DFT-r2SCAN predicts that LiCuHfS3 in Cmc21 has a unit cell volume (24 atoms) of 422.9 Å³ and a volume per atom of 17.62 Å³.
DFT-HSE06 gives NaLiH4O2BrI in Pm a unit cell volume (10 atoms) of 161.3 Å³.